DFT results

Bi3 Fe3 O12 Sr2 (P1, No. 1) / DFT (r2SCAN) / conventional cell volume 256.2 Å³ / number of formula units Z 1 / volume per atom 12.81 Å³